First-principles data

formula & symmetry & functional & result \\
\hline
cubic VOs & Pm-3m & DFT-LDA & volume of the conventional unit cell 26.15 Å³; number of atoms in the cell 2 \\
orthorhombic YBiSe$_3$ & Pnma & r²SCAN+rVV10 & volume of the conventional unit cell 525.6 Å³; number of formula units Z 4; volume per atom 26.28 Å³ \\